| formula | symmetry | functional | magnitude of CQ(Sb) [MHz] | Sb NQR frequency ν_NQR (highest line) [MHz] |
|---|---|---|---|---|
| Ba₂Pd₆AuSb | C2/m | r²SCAN | 198 | 56.5 |